Calculated properties

DFT-LDA run on TaNbW₂CN₃ (P4mm, no. 99) finished: volume of the unit cell (Z = 1) = 81.88 Å³, volume per atom = 10.24 Å³
MACE-MPA-0 (machine-learned potential) run on Ca₂Ta₂Ni₁₁Pd (I4/mmm, no. 139) finished: unit cell volume (Z = 2) = 436.0 Å³
hybrid DFT (HSE06) run on AlHf₂NbO₈ (I4̄m2, no. 119) finished: conventional cell volume = 286.5 Å³, number of formula units Z = 2
DFT (PBEsol) run on Pb₅C₄Ge (R3m, no. 160) finished: unit cell volume (hexagonal axes) = 621.8 Å³, number of atoms in the cell = 30
DFT (r2SCAN) run on KCa(CO₃)₂ (C2/c, no. 15) finished: volume of the conventional unit cell (40 atoms) = 546.8 Å³
MACE-MPA-0 (machine-learned potential) run on Si₃CGe₂ (P4̄m2, no. 115) (remark: doubtful: it relaxed to a cell whose proportions differ from the given one's by over 8%) finished: cell volume V = 206.0 Å³, number of formula units Z = 2, volume per atom = 17.17 Å³
DFT (PBEsol) run on B2 FeCo finished: unit cell volume (2 atoms) = 21.93 Å³
PET-OMAD-S (machine-learned potential) run on LaY₃Sb₂Se₂ (Pm, no. 6) finished: unit-cell volume (8 atoms) = 215.3 Å³, volume per atom = 26.92 Å³